* potassium europium chloride (KEu2Cl6) (No. 162): r²SCAN+U Curie point temperature 11 K, mean-field ordering temperature 22 K, Curie-Weiss temperature θCW 22 K, bandwidth of the spin-wave dispersion 3.5 meV
* magnesium chromium oxide (Mg2Cr3O8) (No. 2): r²SCAN+U Curie point temperature 112 K, mean-field ordering temperature 236 K, Curie-Weiss temperature θCW 234 K, bandwidth of the spin-wave dispersion 112 meV, spin-wave stiffness 58 meV Å², micromagnetic exchange constant 1.0 pJ/m